monoclinic Ca3Pt2Si4 (space group #12) | r2SCAN | unscreened plasma frequency: 4.08 eV | rms Fermi velocity ⟨v_F²⟩^(1/2): 7.08 ×10⁵ m/s | product of electrical resistivity ρ and carrier mean free path λ: 22.5 ×10⁻¹⁶ Ω m² | minimum plasma frequency: 1.43 eV | largest principal plasma frequency: 5.77 eV | ρλ product along the best axis: 11.9 ×10⁻¹⁶ Ω m²
orthorhombic Ni2PdP (space group #63) | r2SCAN | unscreened plasma frequency: 4.37 eV | rms Fermi velocity ⟨v_F²⟩^(1/2): 4.59 ×10⁵ m/s | product of electrical resistivity ρ and carrier mean free path λ: 12.3 ×10⁻¹⁶ Ω m² | minimum plasma frequency: 3.69 eV | largest principal plasma frequency: 5.35 eV | ρλ product along the best axis: 8.33 ×10⁻¹⁶ Ω m²
Ca2Ir3PtSi4 (space group P-4m2) | r2SCAN | unscreened plasma frequency: 3.93 eV | rms Fermi velocity ⟨v_F²⟩^(1/2): 4.06 ×10⁵ m/s | product of electrical resistivity ρ and carrier mean free path λ: 15.3 ×10⁻¹⁶ Ω m² | minimum plasma frequency: 2.44 eV | largest principal plasma frequency: 4.49 eV | ρλ product along the best axis: 12.2 ×10⁻¹⁶ Ω m²
monoclinic Ba2SrIn2 (space group #12) | r2SCAN | unscreened plasma frequency: 2.01 eV | rms Fermi velocity ⟨v_F²⟩^(1/2): 3.18 ×10⁵ m/s | product of electrical resistivity ρ and carrier mean free path λ: 41.2 ×10⁻¹⁶ Ω m² | minimum plasma frequency: 1.68 eV | largest principal plasma frequency: 2.50 eV | ρλ product along the best axis: 27.3 ×10⁻¹⁶ Ω m²
LaMgNi8B2 (space group P6/mmm) | r2SCAN | unscreened plasma frequency: 2.92 eV | rms Fermi velocity ⟨v_F²⟩^(1/2): 3.93 ×10⁵ m/s | product of electrical resistivity ρ and carrier mean free path λ: 23.4 ×10⁻¹⁶ Ω m² | minimum plasma frequency: 2.13 eV | largest principal plasma frequency: 4.07 eV | ρλ product along the best axis: 12.2 ×10⁻¹⁶ Ω m²
tetragonal WRhZn (space group #129) | r2SCAN | unscreened plasma frequency: 5.21 eV | rms Fermi velocity ⟨v_F²⟩^(1/2): 7.11 ×10⁵ m/s | product of electrical resistivity ρ and carrier mean free path λ: 13.1 ×10⁻¹⁶ Ω m² | minimum plasma frequency: 4.27 eV | largest principal plasma frequency: 5.63 eV | ρλ product along the best axis: 11.0 ×10⁻¹⁶ Ω m²
orthorhombic Y6In5Al (space group #65) | r2SCAN | unscreened plasma frequency: 3.59 eV | rms Fermi velocity ⟨v_F²⟩^(1/2): 5.39 ×10⁵ m/s | product of electrical resistivity ρ and carrier mean free path λ: 23.3 ×10⁻¹⁶ Ω m² | minimum plasma frequency: 3.57 eV | largest principal plasma frequency: 3.62 eV | ρλ product along the best axis: 22.7 ×10⁻¹⁶ Ω m²
La3Mg4Ge4 (space group Immm) | r2SCAN | unscreened plasma frequency: 2.48 eV | rms Fermi velocity ⟨v_F²⟩^(1/2): 4.52 ×10⁵ m/s | product of electrical resistivity ρ and carrier mean free path λ: 40.0 ×10⁻¹⁶ Ω m² | minimum plasma frequency: 1.32 eV | largest principal plasma frequency: 2.92 eV | ρλ product along the best axis: 28.9 ×10⁻¹⁶ Ω m²